- NiCu₂Al (P4/mmm): r²SCAN+rVV10 volume of the conventional unit cell (Z = 1) 46.17 Å³
- AuCr₂SbO₄ (R3̄m): r²SCAN+U+rVV10 unit-cell volume (hexagonal axes, 24 atoms) 305.3 Å³
- BaPdSb (P-6m2): r²SCAN-L volume of the conventional unit cell 90.61 Å³, number of formula units Z 1
- CoAg₆Cu₅ (Immm): DFT-PBEsol volume of the unit cell 336.1 Å³, number of atoms in the cell 24
- In₂HfN₃ (P3̄m1): DFT-PBEsol volume of the unit cell (Z = 1) 75.10 Å³
- Y₅C₃P (P2₁/m): DFT-r2SCAN cell volume 1390 Å³, number of atoms in the cell 72
- TaO(PO₄) (Cc): DFT-r2SCAN volume of the conventional unit cell (28 atoms) 355.9 Å³
- IrAu (Pm-3m): BLYP (remark: doubtful) conventional cell volume (Z = 1) 34.22 Å³
- TiPtAg (I4mm): SCAN+rVV10 volume of the conventional unit cell 94.49 Å³, number of atoms in the cell 6, volume per atom 15.75 Å³
- Ti₅N₄ (I4/m): DFT-PBEsol unit cell volume 185.5 Å³, number of atoms in the cell 18
- LiHfRhGe (F4̄3m): DFT (LDA) volume of the conventional unit cell (Z = 4) 228.3 Å³
- Fe₆GaIn (P4/mmm): DFT-r2SCAN unit cell volume 103.7 Å³, number of formula units Z 1
- WRuSiGe3 (Cm): DFT-PBEsol unit cell volume 172.3 Å³, number of atoms in the cell 12
- HfMoS₅ (I4mm): DFT-PBE unit cell volume 489.7 Å³, number of atoms in the cell 14
- PdAg₂Sn₄ (C2/m): DFT-r2SCAN unit-cell volume (Z = 2) 314.2 Å³, volume per atom 22.44 Å³
- Ca2Pt4InGa3 (P-4m2): DFT-r2SCAN unit cell volume 193.1 Å³, number of formula units Z 1, volume per atom 19.31 Å³